Computed values

We ran r2SCAN on Ag₁₅Hg₂Al₁₅O₃₂ (C2/m, #12) and found that its density is 6.74 g/cm³, its energy above competing phases is 52 meV/atom and its cohesive energy is 4.96 eV/atom.

When MgLuCu₂ (Fm3̄m, #225) is calculated with r2SCAN, the formation energy is -0.19 eV/atom.

We ran r2SCAN with HSE06 band edges on holmium on a boron phosphide (001) substrate (remark: this method failed a lab check: a barrier's change between two contacts on one III–V crystal; this method failed a lab check: a barrier's change between two nitrides or other such compounds on Si or Ge; 4f levels left out) and found that its electron barrier is 0.73 eV and its hole barrier is 1.21 eV.

When ZnInAlTe₄ (I4̄, #82) is calculated with r2SCAN+rVV10 and r2SCAN (remark: signs depend on the cell's orientation), the piezoelectric stress coefficient (e14) is -0.10 C/m², the piezoelectric stress coefficient (e15) is 0.05 C/m², the piezoelectric stress coefficient (e31) is 0.04 C/m² and the piezoelectric stress coefficient (e36) is -0.16 C/m².

We ran HSE06 on C15 GdFe₂ and found that its magnetic moment is 1.07 μB/atom. Experimentally, GdFe2 (Fd-3m) has a saturation moment per atom of 1.2 μB (C15 Laves (MgCu2 type)).

We ran MACE-MPA-0 (machine-learned potential) on La₂Ag₂ZnCd (P3̄m1, #164) and found that its bulk modulus is 51 GPa.

We ran r2SCAN on Li₂B₃O₄N (Cmc2₁, #36) and found that its Debye mean of the sound speeds is 6.70 km/s, its highest sound speed in any direction is 13.92 km/s, its lowest sound speed in any direction is 3.40 km/s, its acoustic impedance of a polycrystal is 32.5 MRayl and its least lattice thermal conductivity at 300 K by Cahill's model is 1.96 W/(m K).

We ran r2SCAN+rVV10 on InGeSe (R3̄m, #166) and found that its volume is 27.3 Å³/atom.